Computed values

At the DFT-PBEsol level, Cu<sub>3</sub>Ti in Fm-3m, No. 225 shows a unit cell volume (16 atoms) of 198.0 Å³ and a volume per atom of 12.38 Å³. According to DFT (r2SCAN), Al<sub>6</sub>NiO<sub>12</sub>Ti in R-3, No. 148 has a conventional cell volume (hexagonal axes, 120 atoms) of 1068 Å³.